- Zr4SiAs in P4/mcc, No. 124: r²SCAN arsenic electric field gradient (Vzz) 18.1 ×10²¹ V/m², As quadrupolar asymmetry parameter ηQ 0.00, As quadrupolar coupling constant CQ (absolute value) 136 MHz, position of the highest-frequency peak in the arsenic NQR spectrum 68.1 MHz
- Zr10GeSb6 in P-31m: r²SCAN germanium electric field gradient (Vzz) -2.83 ×10²¹ V/m², Ge quadrupolar asymmetry parameter ηQ 0.00, Ge quadrupolar coupling constant CQ (absolute value) 13.4 MHz, position of the highest-frequency peak in the germanium NQR spectrum 2.24 MHz, antimony electric field gradient (Vzz) 8.35 ×10²¹ V/m², Sb quadrupolar asymmetry parameter ηQ 0.80
- Na3Co(AsO4)(BO3) in P21/m: r2SCAN+U cobalt electric field gradient (Vzz) 3.27 ×10²¹ V/m², Co quadrupolar asymmetry parameter ηQ 0.93, Co quadrupolar coupling constant CQ (absolute value) 33.2 MHz, position of the highest-frequency peak in the cobalt NQR spectrum 6.45 MHz, boron electric field gradient (Vzz) 2.54 ×10²¹ V/m², B quadrupolar asymmetry parameter ηQ 0.38
- Rh5In4Sn in P4/mmm, No. 123: r²SCAN tin electric field gradient (Vzz) -6.31 ×10²¹ V/m², Sn quadrupolar asymmetry parameter ηQ 0.00
- CuPdSbSe3 in P212121, No. 19: r²SCAN copper electric field gradient (Vzz) 2.22 ×10²¹ V/m², Cu quadrupolar asymmetry parameter ηQ 0.59, Cu quadrupolar coupling constant CQ (absolute value) 11.8 MHz, position of the highest-frequency peak in the copper NQR spectrum 6.23 MHz, antimony electric field gradient (Vzz) -20.1 ×10²¹ V/m², Sb quadrupolar asymmetry parameter ηQ 0.38
- NaCr3Se3 in P63/m, No. 176: r²SCAN sodium electric field gradient (Vzz) 0.033 ×10²¹ V/m², Na quadrupolar asymmetry parameter ηQ 0.00, Na quadrupolar coupling constant CQ (absolute value) 0.082 MHz, position of the highest-frequency peak in the sodium NQR spectrum 0.041 MHz, chromium electric field gradient (Vzz) 2.66 ×10²¹ V/m², Cr quadrupolar asymmetry parameter ηQ 0.94
- SrCa2Al4 in Immm, No. 71: r²SCAN strontium electric field gradient (Vzz) 1.14 ×10²¹ V/m², Sr quadrupolar asymmetry parameter ηQ 0.72, Sr quadrupolar coupling constant CQ (absolute value) 8.42 MHz, position of the highest-frequency peak in the strontium NQR spectrum 1.34 MHz, calcium electric field gradient (Vzz) -0.95 ×10²¹ V/m², Ca quadrupolar asymmetry parameter ηQ 0.78
- Pd3Zn2Al2 in R-3m: r²SCAN zinc electric field gradient (Vzz) -4.45 ×10²¹ V/m², Zn quadrupolar asymmetry parameter ηQ 0.00, Zn quadrupolar coupling constant CQ (absolute value) 13.1 MHz, position of the highest-frequency peak in the zinc NQR spectrum 3.94 MHz, aluminum electric field gradient (Vzz) 2.71 ×10²¹ V/m², Al quadrupolar asymmetry parameter ηQ 0.00